With r2SCAN meta-GGA, we obtain for Tl3MgCd2F9 (P-3m1) a mean Bader basin volume (Tl) of 26.5 Å³, a mean Bader basin volume (Mg) of 4.5 Å³, a mean Bader basin volume (Cd) of 13.4 Å³ and a mean Bader basin volume (F) of 13.9 Å³.